{"formula": "SrRh2O4", "sg": "P2_1/m", "xc": "harmonic phonons in HSE06 (as a correction to r2SCAN's)", "vibrational entropy at 298 K by HSE06 [J/(mol K)]": 124.6, "harmonic heat capacity at 298 K by HSE06 [J/(mol K)]": 130.2, "ratio of the lowest phonon gap's upper edge to its lower (1 if there is no gap) by HSE06": 1.16, "highest phonon at Γ without the LO shift by HSE06 [cm⁻¹]": 626, "most imaginary phonon (negative, or 0 if there is none) by HSE06 [cm⁻¹]": 0, "lowest optical phonon at Γ (negative if imaginary) by HSE06 [cm⁻¹]": 97}
{"formula": "As0.44Se0.34Ge0.22 glass", "xc": "r2SCAN+rVV10", "remark": "a learned potential made the glass", "vibrational entropy at 300 K [k_B per atom]": 4.63, "zero-point energy [meV/atom]": 28.6}
{"formula": "Hf0.76La0.19Si0.05Ox glass", "xc": "r2SCAN+rVV10", "remark": "a learned potential made the glass", "vibrational entropy at 300 K [k_B per atom]": 2.53, "zero-point energy [meV/atom]": 66.5}
{"formula": "ZrRuIr2", "sg": "P4/mmm", "xc": "PBEsol+DMFT", "electronic heat capacity coefficient γ [mJ/(mol K²)]": 11.544}
{"formula": "Ca2Ni3Sn5", "sg": "Cmc2_1", "xc": "r2SCAN", "energy above hull [meV/atom]": 28, "cohesive energy [eV/atom]": 3.85, "states at Fermi level [per eV per atom]": 0.29, "unenhanced Sommerfeld coefficient [mJ/(mol K²)]": 6.8, "density [g/cm³]": 6.97, "formation energy with spin-orbit coupling [eV/atom]": -0.402}
{"formula": "Ir2CoPt", "sg": "P4mm", "case": "(110) surface, 7.6 Å film", "xc": "PBEsol+DMFT", "electronic heat capacity coefficient γ [mJ/(mol K²)]": 22.316}
{"formula": "K6Na2MnW6O24·12H2O", "sg": "R-3m", "xc": "r2SCAN+U", "vibrational entropy (50 K) [J/(mol K)]": 128, "vibrational entropy (100 K) [J/(mol K)]": 405, "vibrational entropy (200 K) [J/(mol K)]": 922, "vibrational entropy (298 K) [J/(mol K)]": 1342, "vibrational entropy (600 K) [J/(mol K)]": 2280, "vibrational entropy (1000 K) [J/(mol K)]": 3068}
{"formula": "W2Co3Al", "sg": "Cmmm", "case": "with the lattice vectors of Ti2Co3Al", "xc": "PBEsol+DMFT", "electronic heat capacity coefficient γ [mJ/(mol K²)]": 40.998}
{"formula": "Ba3AuO", "sg": "C2/m", "xc": "r2SCAN+rVV10", "energy above hull [meV/atom]": 111, "cohesive energy [eV/atom]": 4.00, "states at Fermi level [per eV per atom]": 0.69, "unenhanced Sommerfeld coefficient [mJ/(mol K²)]": 8.20, "density [g/cm³]": 5.86, "formation energy with spin-orbit coupling [eV/atom]": -1.337}
{"formula": "YPdPtAu", "sg": "Pmmm", "xc": "r2SCAN", "energy above hull [meV/atom]": 0.0, "cohesive energy [eV/atom]": 5.26, "states at Fermi level [per eV per atom]": 0.17, "unenhanced Sommerfeld coefficient [mJ/(mol K²)]": 1.56, "density [g/cm³]": 13.7, "formation energy with spin-orbit coupling [eV/atom]": -0.917}
{"formula": "CoZn13(s)", "xc": "r2SCAN", "volume change on forming from the elements [%]": -2.44, "heat of formation [kJ/mol]": -65.9, "energy above competing phases [kJ/mol]": -22, "Young's modulus [GPa]": 124, "bulk modulus [GPa]": 103, "shear modulus [GPa]": 47}
{"formula": "TaCoNiPt", "sg": "Pmmm", "xc": "r2SCAN", "cohesive energy [eV/atom]": 6.15, "states at Fermi level [per eV per atom]": 0.18, "unenhanced Sommerfeld coefficient [mJ/(mol K²)]": 1.72, "density [g/cm³]": 15.53, "formation energy with spin-orbit coupling [eV/atom]": -0.398}
{"formula": "Na4Li5(BO3)3", "sg": "C2/c", "xc": "r2SCAN", "vibrational entropy (50 K) [J/(mol K)]": 17, "vibrational entropy (100 K) [J/(mol K)]": 80, "vibrational entropy (200 K) [J/(mol K)]": 225, "vibrational entropy (298 K) [J/(mol K)]": 351, "vibrational entropy (600 K) [J/(mol K)]": 638, "vibrational entropy (1000 K) [J/(mol K)]": 884}
{"formula": "La2Rh4ZnGe3", "sg": "P-4m2", "xc": "r2SCAN", "energy above hull [meV/atom]": 1, "cohesive energy [eV/atom]": 5.17, "states at Fermi level [per eV per atom]": 0.65, "unenhanced Sommerfeld coefficient [mJ/(mol K²)]": 15.3, "density [g/cm³]": 8.72}
{"formula": "BiMgIrO6", "sg": "P-31c", "xc": "r2SCAN", "isochoric heat capacity (50 K) [J/(mol K)]": 26.1, "isochoric heat capacity (100 K) [J/(mol K)]": 65.7, "isochoric heat capacity (200 K) [J/(mol K)]": 135.0, "isochoric heat capacity (298 K) [J/(mol K)]": 171.9, "isochoric heat capacity (600 K) [J/(mol K)]": 208.8, "isochoric heat capacity (1000 K) [J/(mol K)]": 218.7}
{"formula": "Co3Si", "sg": "Pm-3m", "xc": "PBEsol+DMFT", "electronic heat capacity coefficient γ [mJ/(mol K²)]": 31.688}
{"formula": "AsNO", "sg": "I2_12_12_1", "xc": "r2SCAN", "lowest optical phonon at the zone centre (negative if imaginary) [cm⁻¹]": 187.8, "mean linear thermal expansion coefficient at 300 K [10⁻⁶/K]": 5.479, "mean Grüneisen parameter at 300 K": 0.383, "heat capacity at constant pressure at 300 K [J/(mol K)]": 50.91, "entropy at 298.15 K [J/(mol K)]": 51.42}
{"formula": "Ba2YbAg5S6", "sg": "C2/m", "xc": "r2SCAN", "energy above hull [meV/atom]": 0.0, "cohesive energy [eV/atom]": 3.91, "states at Fermi level [per eV per atom]": 0.42, "unenhanced Sommerfeld coefficient [mJ/(mol K²)]": 13.7, "density [g/cm³]": 6.04, "formation energy with spin-orbit coupling [eV/atom]": -1.183}
{"formula": "HfZr2TiN4", "sg": "Cmmm", "xc": "PBEsol+DMFT", "electronic heat capacity coefficient γ [mJ/(mol K²)]": 7.472}
{"formula": "SrHf2CoP4", "sg": "R3m", "xc": "PET-OMat, harmonic, at constant volume, on a structure that the potential relaxed and DFT didn't", "harmonic heat capacity at 298 K by a learned potential [J/(mol K)]": 180.0}
{"formula": "La3Co2Sn7", "sg": "Cmmm", "xc": "PBEsol+DMFT at 600 K with a fixed double counting", "magnetic ions' share of the states at the poorer edge of the gap by DMFT, taken as 0 if there is no gap or a wide band sets it [%]": 0.00, "electronic heat capacity coefficient by DMFT [mJ/(mol K²)]": 23.0}
{"formula": "ScNi8In3", "sg": "P3m1", "xc": "r2SCAN", "energy above hull [meV/atom]": 72, "cohesive energy [eV/atom]": 4.24, "states at Fermi level [per eV per atom]": 0.80, "unenhanced Sommerfeld coefficient [mJ/(mol K²)]": 22.8, "density [g/cm³]": 8.83}
{"formula": "ScMgAuSn", "sg": "Pmmm", "xc": "r2SCAN", "energy above hull [meV/atom]": 100, "cohesive energy [eV/atom]": 3.69, "states at Fermi level [per eV per atom]": 0.38, "unenhanced Sommerfeld coefficient [mJ/(mol K²)]": 3.60, "density [g/cm³]": 7.95, "formation energy with spin-orbit coupling [eV/atom]": -0.596}
{"formula": "TaVGe2", "sg": "Pbam", "xc": "PET-OMat, harmonic, at constant volume, on a structure that the potential relaxed and DFT didn't", "harmonic heat capacity at 298 K by a learned potential [J/(mol K)]": 92.8}
{"formula": "Mg3Al2Se6", "sg": "R3", "xc": "r2SCAN+rVV10", "vibrational entropy (50 K) [J/(mol K)]": 48, "vibrational entropy (100 K) [J/(mol K)]": 128, "vibrational entropy (200 K) [J/(mol K)]": 258, "vibrational entropy (298 K) [J/(mol K)]": 353, "vibrational entropy (600 K) [J/(mol K)]": 536, "vibrational entropy (1000 K) [J/(mol K)]": 673}
{"formula": "Zr8GeSi7", "sg": "P-1", "xc": "r2SCAN, quasi-harmonic to first order, at constant pressure, with the electrons' part, if any", "heat capacity at constant pressure at 300 K by r2SCAN [J/(mol K)]": 360}
{"formula": "Y4AsPS2", "sg": "P2/m", "xc": "r2SCAN", "energy above hull [meV/atom]": 7, "cohesive energy [eV/atom]": 5.69, "states at Fermi level [per eV per atom]": 0.32, "unenhanced Sommerfeld coefficient [mJ/(mol K²)]": 6.08, "density [g/cm³]": 4.85}
{"formula": "Mg3Zn8Sn", "sg": "P3m1", "xc": "r2SCAN", "energy above hull [meV/atom]": 56, "cohesive energy [eV/atom]": 1.75, "states at Fermi level [per eV per atom]": 0.24, "unenhanced Sommerfeld coefficient [mJ/(mol K²)]": 6.8, "density [g/cm³]": 5.93, "formation energy with spin-orbit coupling [eV/atom]": -0.070}
{"formula": "CaRhCu", "sg": "Imma", "xc": "r2SCAN", "energy above hull [meV/atom]": 0.0, "cohesive energy [eV/atom]": 4.16, "states at Fermi level [per eV per atom]": 0.64, "unenhanced Sommerfeld coefficient [mJ/(mol K²)]": 4.50, "density [g/cm³]": 6.74}
{"formula": "TaNbCo3Cu", "sg": "R3m", "xc": "PBEsol+DMFT", "electronic heat capacity coefficient γ [mJ/(mol K²)]": 18.390}
{"formula": "RhPt2", "sg": "Cmcm", "xc": "r2SCAN", "energy above hull [meV/atom]": 6, "cohesive energy [eV/atom]": 5.62, "states at Fermi level [per eV per atom]": 1.28, "unenhanced Sommerfeld coefficient [mJ/(mol K²)]": 9.06, "density [g/cm³]": 18.34, "formation energy with spin-orbit coupling [eV/atom]": -0.025}
{"formula": "Fe2Co2Al", "sg": "R-3m", "xc": "r2SCAN", "energy above hull [meV/atom]": 40, "cohesive energy [eV/atom]": 4.76, "states at Fermi level [per eV per atom]": 0.41, "unenhanced Sommerfeld coefficient [mJ/(mol K²)]": 4.80, "density [g/cm³]": 7.34}